compound & space group & method & remark & result \\
\hline
Pt$_2$PuSi$_2$ & #129 & DFT (PBEsol) & not the ground state & density of states within about 0.2 eV of the Fermi level 2.207 states/eV per atom; spin polarisation near the Fermi level 76.67 %; largest spin moment on one atom 4.937 μB \\
SrFeSnP$_3$O$_{12}$ & #148 & hybrid DFT (HSE06) & - & electronic permittivity 2.87; refractive index 1.70; birefringence 0.023; reflectance below the gap 0.067; electronic polarisability 21.7 Å³ per formula unit \\